Computed values

* NaDy(SO4)2·H2O [No. 152]: r2SCAN meta-GGA electric field gradient Vzz at Na -1.04 ×10²¹ V/m², asymmetry parameter of the electric field gradient at Na 0.72, unsigned quadrupole coupling constant (QCC) of Na 2.62 MHz, maximum sodium nuclear quadrupole resonance (NQR) frequency 1.42 MHz, electric field gradient Vzz at H 4.19 ×10²¹ V/m², asymmetry parameter of the electric field gradient at H 0.12
* Ti8GeSb2 [No. 12]: r2SCAN meta-GGA electric field gradient Vzz at Ge 4.30 ×10²¹ V/m², asymmetry parameter of the electric field gradient at Ge 0.95, unsigned quadrupole coupling constant (QCC) of Ge 20.4 MHz, maximum germanium nuclear quadrupole resonance (NQR) frequency 3.13 MHz, electric field gradient Vzz at Sb -4.20 ×10²¹ V/m², asymmetry parameter of the electric field gradient at Sb 0.72
* Pt12Ga3Sn intermetallic [No. 123]: r2SCAN meta-GGA electric field gradient Vzz at Sn 3.11 ×10²¹ V/m², asymmetry parameter of the electric field gradient at Sn 0.00
* Cs2BaV3F12 (cesium barium vanadium fluoride) [No. 12]: r2SCAN+U electric field gradient Vzz at Cs -2.63 ×10²¹ V/m², asymmetry parameter of the electric field gradient at Cs 0.69, unsigned quadrupole coupling constant (QCC) of Cs 0.218 MHz, maximum cesium nuclear quadrupole resonance (NQR) frequency 0.044 MHz, electric field gradient Vzz at Ba -13.1 ×10²¹ V/m², asymmetry parameter of the electric field gradient at Ba 0.60
* Cu5AuGe (copper gold germanide) [No. 65]: r2SCAN meta-GGA electric field gradient Vzz at Ge 5.89 ×10²¹ V/m², asymmetry parameter of the electric field gradient at Ge 0.18, unsigned quadrupole coupling constant (QCC) of Ge 27.9 MHz, maximum germanium nuclear quadrupole resonance (NQR) frequency 4.64 MHz
* C12H17BO4S [No. 2]: r2SCAN+rVV10 electric field gradient Vzz at B 2.70 ×10²¹ V/m², asymmetry parameter of the electric field gradient at B 0.47, unsigned quadrupole coupling constant (QCC) of B 2.65 MHz, maximum boron nuclear quadrupole resonance (NQR) frequency 1.37 MHz, electric field gradient Vzz at S 16.7 ×10²¹ V/m², asymmetry parameter of the electric field gradient at S 0.67
* Sr2FeNbO6 [P4/mmm]: r2SCAN+U electric field gradient Vzz at Sr -2.30 ×10²¹ V/m², asymmetry parameter of the electric field gradient at Sr 0.66, unsigned quadrupole coupling constant (QCC) of Sr 17.0 MHz, maximum strontium nuclear quadrupole resonance (NQR) frequency 2.72 MHz, electric field gradient Vzz at Fe -4.34 ×10²¹ V/m², asymmetry parameter of the electric field gradient at Fe 0.00
* Li4ZnSeO6 [C2]: r2SCAN meta-GGA electric field gradient Vzz at Zn 3.16 ×10²¹ V/m², asymmetry parameter of the electric field gradient at Zn 0.44, unsigned quadrupole coupling constant (QCC) of Zn 9.33 MHz, maximum zinc nuclear quadrupole resonance (NQR) frequency 2.70 MHz, electric field gradient Vzz at Se -1.00 ×10²¹ V/m², asymmetry parameter of the electric field gradient at Se 0.51
* Ba7Ga(BO3)6 [R-3]: r2SCAN meta-GGA electric field gradient Vzz at Ga 0.53 ×10²¹ V/m², asymmetry parameter of the electric field gradient at Ga 0.00, unsigned quadrupole coupling constant (QCC) of Ga 2.21 MHz, maximum gallium nuclear quadrupole resonance (NQR) frequency 1.10 MHz, electric field gradient Vzz at B 2.59 ×10²¹ V/m², asymmetry parameter of the electric field gradient at B 0.18
* CaHfNbIr2 intermetallic [No. 119]: r2SCAN meta-GGA electric field gradient Vzz at Nb 7.74 ×10²¹ V/m², asymmetry parameter of the electric field gradient at Nb 0.00, unsigned quadrupole coupling constant (QCC) of Nb 59.9 MHz, maximum niobium nuclear quadrupole resonance (NQR) frequency 9.99 MHz
* Sc8As3P3S [R-3m]: r2SCAN meta-GGA electric field gradient Vzz at S -0.31 ×10²¹ V/m², asymmetry parameter of the electric field gradient at S 0.00, unsigned quadrupole coupling constant (QCC) of S 0.523 MHz, maximum sulfur nuclear quadrupole resonance (NQR) frequency 0.261 MHz
* Ba2RhSn2 intermetallic [No. 12]: r2SCAN meta-GGA electric field gradient Vzz at Rh 5.81 ×10²¹ V/m², asymmetry parameter of the electric field gradient at Rh 0.23
* Cs2Tl2Se3 (cesium thallium selenide) [No. 12]: r2SCAN+rVV10 electric field gradient Vzz at Cs 8.20 ×10²¹ V/m², asymmetry parameter of the electric field gradient at Cs 0.54, unsigned quadrupole coupling constant (QCC) of Cs 0.680 MHz, maximum cesium nuclear quadrupole resonance (NQR) frequency 0.141 MHz, electric field gradient Vzz at Tl -16.0 ×10²¹ V/m², asymmetry parameter of the electric field gradient at Tl 0.63
* C16H10Cl4O6Zn [No. 2]: r2SCAN+rVV10 electric field gradient Vzz at Zn 2.70 ×10²¹ V/m², asymmetry parameter of the electric field gradient at Zn 0.72, unsigned quadrupole coupling constant (QCC) of Zn 7.97 MHz, maximum zinc nuclear quadrupole resonance (NQR) frequency 2.21 MHz
* La12Co6Sn intermetallic [No. 204]: r2SCAN meta-GGA electric field gradient Vzz at La 7.14 ×10²¹ V/m², asymmetry parameter of the electric field gradient at La 0.84, unsigned quadrupole coupling constant (QCC) of La 35.6 MHz, maximum lanthanum nuclear quadrupole resonance (NQR) frequency 7.05 MHz, electric field gradient Vzz at Co -3.82 ×10²¹ V/m², asymmetry parameter of the electric field gradient at Co 0.03
* KEuSiS4 [No. 4]: r2SCAN meta-GGA electric field gradient Vzz at K 0.87 ×10²¹ V/m², asymmetry parameter of the electric field gradient at K 0.41, unsigned quadrupole coupling constant (QCC) of K 1.27 MHz, maximum potassium nuclear quadrupole resonance (NQR) frequency 0.652 MHz, electric field gradient Vzz at Si -0.89 ×10²¹ V/m², asymmetry parameter of the electric field gradient at Si 0.53
* K2Zn5P4 (potassium zinc phosphide) [No. 63]: r2SCAN meta-GGA electric field gradient Vzz at K 1.67 ×10²¹ V/m², asymmetry parameter of the electric field gradient at K 0.47, unsigned quadrupole coupling constant (QCC) of K 2.43 MHz, maximum potassium nuclear quadrupole resonance (NQR) frequency 1.26 MHz
* FeAgZn2 intermetallic [No. 166]: r2SCAN meta-GGA electric field gradient Vzz at Fe 1.39 ×10²¹ V/m², asymmetry parameter of the electric field gradient at Fe 0.00, electric field gradient Vzz at Ag 5.09 ×10²¹ V/m², asymmetry parameter of the electric field gradient at Ag 0.00, electric field gradient Vzz at Zn -2.97 ×10²¹ V/m², asymmetry parameter of the electric field gradient at Zn 0.00
* LaYIr4Si4 (lanthanum yttrium iridium silicide) [No. 123]: r2SCAN meta-GGA electric field gradient Vzz at La -8.36 ×10²¹ V/m², asymmetry parameter of the electric field gradient at La 0.00, unsigned quadrupole coupling constant (QCC) of La 41.6 MHz, maximum lanthanum nuclear quadrupole resonance (NQR) frequency 8.92 MHz, electric field gradient Vzz at Y -3.65 ×10²¹ V/m², asymmetry parameter of the electric field gradient at Y 0.00
* TaNi15Ge4 (tantalum nickel germanide) [No. 123]: r2SCAN meta-GGA electric field gradient Vzz at Ta 5.02 ×10²¹ V/m², asymmetry parameter of the electric field gradient at Ta 0.00, unsigned quadrupole coupling constant (QCC) of Ta 385 MHz, maximum tantalum nuclear quadrupole resonance (NQR) frequency 82.5 MHz
* Y2MgRu2 [C2/c]: r2SCAN meta-GGA electric field gradient Vzz at Ru 2.44 ×10²¹ V/m², asymmetry parameter of the electric field gradient at Ru 0.56, unsigned quadrupole coupling constant (QCC) of Ru 27.1 MHz, maximum ruthenium nuclear quadrupole resonance (NQR) frequency 7.71 MHz
* LaSnSb2 (lanthanum tin antimonide) [No. 123]: r2SCAN+rVV10 electric field gradient Vzz at Sb 33.5 ×10²¹ V/m², asymmetry parameter of the electric field gradient at Sb 0.21, unsigned quadrupole coupling constant (QCC) of Sb 439 MHz, maximum antimony nuclear quadrupole resonance (NQR) frequency 131 MHz
* Ta2Co21B6 [Fm-3m]: r2SCAN meta-GGA electric field gradient Vzz at Ta 0.00 ×10²¹ V/m², electric field gradient Vzz at B 0.35 ×10²¹ V/m², asymmetry parameter of the electric field gradient at B 0.00, unsigned quadrupole coupling constant (QCC) of B 0.342 MHz, maximum boron nuclear quadrupole resonance (NQR) frequency 0.171 MHz
* C32H32ClN4O4Ru2 [I-4]: r2SCAN+rVV10 electric field gradient Vzz at N 3.77 ×10²¹ V/m², asymmetry parameter of the electric field gradient at N 0.19, unsigned quadrupole coupling constant (QCC) of N 1.86 MHz, maximum nitrogen nuclear quadrupole resonance (NQR) frequency 1.49 MHz, electric field gradient Vzz at Ru -14.3 ×10²¹ V/m², asymmetry parameter of the electric field gradient at Ru 0.21
* Ta3SeI3Br4 [P3m1]: r2SCAN+rVV10 electric field gradient Vzz at I -30.5 ×10²¹ V/m², asymmetry parameter of the electric field gradient at I 0.84, unsigned quadrupole coupling constant (QCC) of I 508 MHz, maximum iodine nuclear quadrupole resonance (NQR) frequency 138 MHz
* AuSeO4 [No. 2]: r2SCAN+rVV10 electric field gradient Vzz at Se -9.19 ×10²¹ V/m², asymmetry parameter of the electric field gradient at Se 0.40
* SrMg30CoO32 (strontium magnesium cobalt oxide) [No. 123]: r2SCAN+U electric field gradient Vzz at Sr 0.84 ×10²¹ V/m², asymmetry parameter of the electric field gradient at Sr 0.41, unsigned quadrupole coupling constant (QCC) of Sr 6.16 MHz, maximum strontium nuclear quadrupole resonance (NQR) frequency 1.01 MHz, electric field gradient Vzz at Co 10.5 ×10²¹ V/m², asymmetry parameter of the electric field gradient at Co 0.69
* perovskite HoCoO3: r2SCAN+U electric field gradient Vzz at Co -1.63 ×10²¹ V/m², asymmetry parameter of the electric field gradient at Co 0.95, unsigned quadrupole coupling constant (QCC) of Co 16.5 MHz, maximum cobalt nuclear quadrupole resonance (NQR) frequency 3.20 MHz
* ScCo2GaC [Cmcm]: r2SCAN meta-GGA electric field gradient Vzz at C -2.91 ×10²¹ V/m², asymmetry parameter of the electric field gradient at C 0.34
* Sr3RuC4 (strontium ruthenium carbide) [No. 12]: r2SCAN meta-GGA electric field gradient Vzz at Ru -28.6 ×10²¹ V/m², asymmetry parameter of the electric field gradient at Ru 0.19, unsigned quadrupole coupling constant (QCC) of Ru 318 MHz, maximum ruthenium nuclear quadrupole resonance (NQR) frequency 94.7 MHz
* Y3Cu3Zn intermetallic [No. 12]: r2SCAN meta-GGA electric field gradient Vzz at Zn 3.92 ×10²¹ V/m², asymmetry parameter of the electric field gradient at Zn 0.44, unsigned quadrupole coupling constant (QCC) of Zn 11.6 MHz, maximum zinc nuclear quadrupole resonance (NQR) frequency 3.36 MHz
* PbCdZnCl6 [P-31c]: r2SCAN+rVV10 electric field gradient Vzz at Pb -0.97 ×10²¹ V/m², asymmetry parameter of the electric field gradient at Pb 0.00, electric field gradient Vzz at Cd 1.47 ×10²¹ V/m², asymmetry parameter of the electric field gradient at Cd 0.00, electric field gradient Vzz at Zn -0.088 ×10²¹ V/m², asymmetry parameter of the electric field gradient at Zn 0.00